Computed values

monoclinic C3La2Mo2 in No. 12; optB88-vdW; V/N 16.7 Å³/atom
α-MnS in Fm-3m; r²SCAN+SOC; magneto-crystalline anisotropy energy density K_MCA -0.77 MJ/m³
CuGaOS in P21/c, Dy at the Cu position, growth conditions most conducive to defect formation; r²SCAN with HSE06 band edges (remark: further charges may be stable); energy of formation for net charge +2 with the electron chemical potential at the VBM 2.91 eV; energy of formation for net charge +1 with the electron chemical potential at the VBM 4.13 eV; energy of formation for net charge 0 with the electron chemical potential at the VBM 5.43 eV
orthorhombic Co2O8OsPa in No. 65; r²SCAN+U shifted to the HSE06 gap; long-wavelength refractive index 2.91; high-frequency relative permittivity 8.46; n(589 nm) 3.72; optical anisotropy Δn in the long-wavelength limit 0.600; 589 nm birefringence 2.047; direct absorption edge (α = 1 μm⁻¹) 1.39 eV
triclinic C9H10CeNO12 (010) in No. 2, terminated by half a plane of H over H, from the bulk band edges; r²SCAN+rVV10; surface ionization potential 4.25 eV
amorphous HfSiO4 with a largely disordered Lu3W metal gate, interfacial oxygen 7 nm⁻²; r²SCAN (remark: a learned potential made the glass); separated-electrode WF 3.293 eV
orthorhombic Cu4Ge4Mg3 in No. 71; r²SCAN; distance between the nearest copper and germanium atoms 2.43 Å; distance between the nearest magnesium and germanium atoms 2.83 Å
cubic O3SnSr, +3% biaxial strain in the (111) plane; r²SCAN; electron effective mass m* 0.20 m_e